DFT results

At the DFT (r2SCAN) level, the zirconium carbide Zr₃C₂ in No. 12 shows a stiffness coefficient c46 of -11.4 GPa.